Calculated properties

We ran r2SCAN meta-GGA on K6BiF12 (space group R-3, rhombohedral) and found that its volume magnetization μ0M is 0.029 T and its spin polarisation P(EF) is -100 %.

We ran r2SCAN meta-GGA on BaSr8 (space group I4/mmm, tetragonal) and found that its volume magnetization μ0M is 0.036 T and its spin polarisation P(EF) is 2 %.

We ran r2SCAN meta-GGA on Zr3Fe8Ir (space group R3m, rhombohedral) and found that its volume magnetization μ0M is 1.21 T and its spin polarisation P(EF) is -31 %.

We ran r²SCAN+U+rVV10 on TlCoFe2Cl8 (space group P-1, triclinic) and found that its volume magnetization μ0M is 0.23 T and its spin polarisation P(EF) is -100 %.

When K4Ce3VO8 (space group R-3m, rhombohedral) is calculated with r²SCAN+U, the volume magnetization μ0M is 0.22 T and the spin polarisation P(EF) is 100 %.

We ran r²SCAN+rVV10 on BaNpCl6 (space group R-3, rhombohedral) and found that its volume magnetization μ0M is 0.14 T.

When Ni5O6 (space group C2/m, monoclinic) is calculated with r²SCAN+U, the volume magnetization μ0M is 0.22 T.

When Sc6TeSe3 (space group P21/m) is calculated with r2SCAN meta-GGA, the volume magnetization μ0M is 0.041 T and the spin polarisation P(EF) is 17 %.

When Ra4AcMn3O12 (space group R-3m, rhombohedral) is calculated with r²SCAN+U, the volume magnetization μ0M is 0.30 T and the spin polarisation P(EF) is 91 %.

When Ba6Ag2In (space group Immm) is calculated with r2SCAN meta-GGA, the volume magnetization μ0M is 0.003 T and the spin polarisation P(EF) is -18 %.

We ran r²SCAN+U on RbCaCrO4 (space group P21/m, monoclinic) and found that its volume magnetization μ0M is 0.098 T.

When Pb3Mn2PaO9 (space group P-3m1) is calculated with r²SCAN+U, the volume magnetization μ0M is 0.41 T and the spin polarisation P(EF) is 100 %.

When CrMn2FeN (space group P4/mmm, tetragonal) is calculated with r2SCAN meta-GGA, the volume magnetization μ0M is 1.24 T and the spin polarisation P(EF) is -36 %.

We ran r2SCAN meta-GGA on Ni9ZnSn2 (space group P4/mmm, tetragonal) and found that its volume magnetization μ0M is 0.17 T and its spin polarisation P(EF) is -66 %.

When Cs2Ce2CrSe6 (space group C2/m, monoclinic) is calculated with r²SCAN+rVV10, the volume magnetization μ0M is 0.13 T and the spin polarisation P(EF) is 100 %.

We ran r2SCAN meta-GGA on AmZr2F11 (space group Ibam) and found that its volume magnetization μ0M is 0.33 T.